SrAuAs (P63/mmc) by r²SCAN → unit cell volume (Z = 2) 148.6 Å³
orthorhombic strontium tin oxide (Pnma, orthorhombic) by PBEsol → volume of the conventional unit cell (Z = 4) 265.7 Å³
HfCr5Ga2 (P-4m2, tetragonal) by HSE06 → unit cell volume (Z = 1) 105.5 Å³
HfVGe (I4/mmm, tetragonal) by r2SCAN+rVV10 → cell volume 195.5 Å³, number of formula units Z 4
Ca2Si (P63/mmc) by r²SCAN → unit cell volume 155.9 Å³, number of formula units Z 2
RbAg2PO4 (I-42m, tetragonal) by r²SCAN → cell volume V (16 atoms) 239.2 Å³, volume per atom 14.95 Å³
Nb3MoWAl (Cm, monoclinic) by HSE06 → unit cell volume 201.2 Å³, number of atoms in the cell 12
BaSrZr2O6 (Pmm2, orthorhombic) by PBEsol → cell volume V 144.0 Å³, number of formula units Z 1
SrCaTi2O6 (Cmcm) by PBEsol → conventional cell volume 457.1 Å³, number of formula units Z 4
Cu2MgI4 (I-42m, tetragonal) by r²SCAN → unit cell volume (Z = 2) 457.9 Å³
Ag6TlSe (Cmcm, orthorhombic) by r2SCAN+rVV10 → unit cell volume 633.6 Å³, number of atoms in the cell 32, volume per atom 19.80 Å³
ScTi2Al4 (I4/mmm, tetragonal) by TM → unit cell volume (Z = 2) 241.0 Å³
ordered Ge0.5Si2.5N4 (Pm, monoclinic) by PET-OMat-S (machine-learned potential) → conventional cell volume 153.2 Å³, number of atoms in the cell 14, volume per atom 10.95 Å³
Ca3Ir4Ge4 (I-43m, cubic) by r²SCAN → unit cell volume 435.8 Å³, number of formula units Z 2, volume per atom 19.81 Å³
AsOF (Cc) by r2SCAN+D3(BJ) → unit cell volume (12 atoms) 194.5 Å³
ordered Al0.8Ga0.2P0.6As0.4 (Cm, monoclinic) by GFN1-xTB (tight binding) → cell volume 433.9 Å³, number of atoms in the cell 20, volume per atom 21.70 Å³
CoIr3Ga4 (Im-3m) by r²SCAN → volume of the unit cell 216.4 Å³, number of atoms in the cell 16
Sr2HfPt4Ga3 (P-4m2, tetragonal) by PBEsol → volume of the conventional unit cell 198.0 Å³, number of atoms in the cell 10
BaSnTe2 (R-3m, rhombohedral) by LDA → volume of the conventional unit cell (hexagonal axes) 428.2 Å³, number of formula units Z 3
ilmenite-type magnesium metagermanate (R-3, rhombohedral) by rigid-ion Morse (force field) → volume of the conventional unit cell (hexagonal axes, 30 atoms) 297.8 Å³, volume per atom 9.925 Å³
SrGeN2 (I-42d, tetragonal) by WC → unit cell volume (16 atoms) 229.9 Å³
Li3NpO4 (I4/mmm) by r²SCAN → unit-cell volume 166.1 Å³, number of atoms in the cell 16
Sr2ThLi2S5 (C2/m, monoclinic) by PBEsol → volume of the unit cell (20 atoms) 449.1 Å³
AuHg2AlS4 (I-42m, tetragonal) by r²SCAN → cell volume V (16 atoms) 373.3 Å³